Computed values

With r²SCAN with HSE06 band edges, we obtain for the point defect F_S in CdSSe4Zn4 (#44) a transition level (+1/−1) above Ev of 1.75 eV and a transition level (+1/−1) below Ec of 0.55 eV.

Calculations on the point defect Be_B in BABF (#190) with r²SCAN with HSE06 band edges (remark: further charges may be stable) yield an acceptor level (0/−1) above Ev of 1.63 eV and an acceptor level (0/−1) below Ec of 6.67 eV.

With DFT (r2SCAN), we obtain for the F_i–C_O complex in monoclinic zirconia (remark: C_O–F_i(+4) can rearrange into a lower defect; C_O–F_i(+3) can rearrange into a lower defect; C_O–F_i can rearrange into a lower defect) a transition level (+4/+3) above Ev of 1.30 eV.

Calculations on the point defect Ta_In in InO12P2STa (#9) with DD-RSH-CAM (remark: further charges may be stable) yield a double donor level (+2/+1) above Ev of 4.95 eV and a double donor level (+2/+1) below Ec of 2.61 eV.

Calculations on the point defect Ba_K in C12H16CaK2N12O16 (#12) with hybrid DFT (HSE06) (remark: further charges may be stable) yield a donor level (+1/0) above Ev of 5.60 eV and a donor level (+1/0) below Ec of 0.61 eV.

Calculations on O vacancy in Li3NbO4 (P2/c) (site 4g at 0.26 0.14 0.02) with DD-RSH-CAM yield a double donor level (+2/+1) above Ev of 4.81 eV and a double donor level (+2/+1) below Ec of 2.23 eV.

Calculations on C on N's site in amorphous Si3N4 (mean over sites) with DFT (r2SCAN) (remark: the same calculation in HSE06 failed its lab check in oxides; a learned potential made the glass) yield a double donor level (+2/+1) above Ev of -0.45 eV, a donor level (+1/0) above Ev of 0.81 eV, an acceptor level (0/−1) above Ev of 1.13 eV and a transition level (+1/−1) above Ev of 0.97 eV.

Calculations on the point defect Fe_Sn in CBTS (#152) with hybrid DFT (HSE06) yield an acceptor level (0/−1) above Ev of 0.25 eV, an acceptor level (0/−1) below Ec of 1.36 eV, a double acceptor level (−1/−2) above Ev of 1.56 eV and a double acceptor level (−1/−2) below Ec of 0.04 eV.

Calculations on the point defect H_i in indium gallium nitride InGaN2 (#122) with hybrid DFT (HSE06) yield a donor level (+1/0) above Ev of 1.49 eV and a donor level (+1/0) below Ec of 0.01 eV.

Calculations on the point defect v_As in AgAsO6Te (#163) with hybrid DFT (HSE06) (remark: further charges may be stable) yield an acceptor level (0/−1) above Ev of 1.01 eV, an acceptor level (0/−1) below Ec of 1.09 eV, a double acceptor level (−1/−2) above Ev of 1.51 eV and a double acceptor level (−1/−2) below Ec of 0.60 eV.

With hybrid DFT (HSE06), we obtain for the point defect H_i in lanthanum oxyorthosilicate (#15) a transition level (+1/−1) above Ev of 3.57 eV and a transition level (+1/−1) below Ec of 2.00 eV.

Calculations on Gd on Cd's site in MgCd3O4 (Pmmm) (site 2t at 0.5 0.5 0.24) with hybrid DFT (HSE06) (remark: further charges may be stable; 4f levels left out) yield a donor level (+1/0) above Ev of 1.29 eV and a donor level (+1/0) below Ec of 0.00 eV.

With PBE0, we obtain for the v_B–Be_B complex in boron nitride (#216) (remark: Be_B–v_B(-3) may not be converged; Be_B–v_B(-4) may not be converged; Be_B–v_B can rearrange into a lower defect) a transition level (−3/−4) above Ev of 5.12 eV.

Calculations on the point defect N_Se in iron diselenide (#205) with r²SCAN with HSE06 band edges yield an acceptor level (0/−1) above Ev of 1.57 eV and an acceptor level (0/−1) below Ec of 0.01 eV.

Calculations on the point defect P_Ga in indium gallium phosphide In3GaP4 (#215) with DD-RSH-CAM yield a double donor level (+2/+1) above Ev of 1.06 eV, a double donor level (+2/+1) below Ec of 0.55 eV, a donor level (+1/0) above Ev of 1.21 eV and a donor level (+1/0) below Ec of 0.41 eV.

With hybrid DFT (HSE06), we obtain for the point defect Lu_Na in LuMoNa2O8P (#73) a double donor level (+2/+1) above Ev of 4.23 eV, a double donor level (+2/+1) below Ec of 1.48 eV, a donor level (+1/0) above Ev of 4.78 eV and a donor level (+1/0) below Ec of 0.93 eV.

Calculations on the point defect v_S in S3SbTl3 (#160) with DD-RSH-CAM (remark: further charges may be stable) yield a double donor level (+2/+1) above Ev of 0.87 eV, a double donor level (+2/+1) below Ec of 1.11 eV, a donor level (+1/0) above Ev of 1.05 eV and a donor level (+1/0) below Ec of 0.94 eV.

With hybrid DFT (HSE06), we obtain for the H_i–Al_Zn complex in zinc-blende ZnS a transition level (+2/0) above Ev of 1.37 eV and a transition level (+2/0) below Ec of 2.01 eV.

With hybrid DFT (HSE06), we obtain for Si on Sc's site in amorphous Sc2O3 (mean over sites) (remark: this method failed its lab check; a learned potential made the glass; the carrier often lies away from the defect) a donor level (+1/0) above Ev of 4.90 eV, a donor level (+1/0) below Ec of 0.59 eV, an acceptor level (0/−1) above Ev of 4.60 eV and an acceptor level (0/−1) below Ec of 0.88 eV.

With r²SCAN with HSE06 band edges, we obtain for the point defect H_i in strontium calcium oxide Sr4CaO5 (#87) a transition level (+1/−1) above Ev of 3.36 eV and a transition level (+1/−1) below Ec of 1.53 eV.

With hybrid DFT (HSE06), we obtain for the Ta_Hf–Sc_Hf complex in HZO (#7) (ordered mixed crystal) (remark: some electrons of Sc_Hf–Ta_Hf(-4) may be the host's own; some electrons of Sc_Hf–Ta_Hf(-5) may be the host's own) a transition level (−4/−5) above Ev of 5.57 eV and a transition level (−4/−5) below Ec of 0.01 eV.

With r²SCAN+rVV10 with HSE06 band edges, we obtain for the point defect v_Mg in magnesium zinc selenide Mg4ZnSe5 (#160) (Wyckoff position 3a (0, 0, 0.4)) a double acceptor level (−1/−2) above Ev of 1.83 eV and a double acceptor level (−1/−2) below Ec of 1.21 eV.

With r²SCAN with HSE06 band edges, we obtain for the point defect O_i in dysprosium iodate (#14) (remark: 4f levels left out) a double acceptor level (−1/−2) above Ev of 2.81 eV and a double acceptor level (−1/−2) below Ec of 2.09 eV.

Calculations on Li on Zn's site in ZnGa2O4 (Imma) with r²SCAN with HSE06 band edges (remark: further charges may be stable) yield an acceptor level (0/−1) above Ev of 0.80 eV and an acceptor level (0/−1) below Ec of 2.57 eV.

With r²SCAN with HSE06 band edges, we obtain for the point defect v_Ca in chromatite (calcium chromate) a double acceptor level (−1/−2) above Ev of 1.96 eV and a double acceptor level (−1/−2) below Ec of 1.73 eV.

With hybrid DFT (HSE06), we obtain for the point defect Sc_Mg in thortveitite-type magnesium pyrophosphate a donor level (+1/0) above Ev of 5.90 eV and a donor level (+1/0) below Ec of 1.59 eV.

Calculations on the point defect Au_Si in amorphous silicon-nitrogen-oxygen (40 at.% Si, 40 at.% N and 20 at.% O) (averaged over sites) with DFT (r2SCAN) (remark: the same calculation in HSE06 failed its lab check in oxides; a learned potential made the glass) yield an acceptor level (0/−1) above Ev of 0.75 eV and a double acceptor level (−1/−2) above Ev of 1.84 eV.

With r²SCAN with HSE06 band edges, we obtain for the point defect H_i in N4SiSnZn2 (#31) a donor level (+1/0) above Ev of 2.52 eV and a donor level (+1/0) below Ec of 0.03 eV.

Calculations on the point defect N_Te in copper titanium telluride Cu2TiTe3 (#12) (crystallographic site 4i, (x, y, z) = (0.09, 0, 0.83)) with r²SCAN with HSE06 band edges yield an acceptor level (0/−1) above Ev of 0.01 eV and an acceptor level (0/−1) below Ec of 0.38 eV.

With r²SCAN+rVV10 with HSE06 band edges, we obtain for the point defect Sb_Te in h-gallium telluride an acceptor level (0/−1) above Ev of 0.04 eV and an acceptor level (0/−1) below Ec of 0.86 eV.

Calculations on the point defect Al_Zn in S3SeZn4 (#215) with r²SCAN with HSE06 band edges yield a donor level (+1/0) above Ev of 3.00 eV and a donor level (+1/0) below Ec of 0.03 eV.

With DFT (r2SCAN), we obtain for the point defect Fe_Ga in amorphous gallium-oxygen (40 at.% Ga and 60 at.% O) (averaged over sites) (remark: the same calculation in HSE06 failed its lab check; a learned potential made the glass; only 2 of 6 sites gave a value) a double acceptor level (−1/−2) above Ev of 3.84 eV.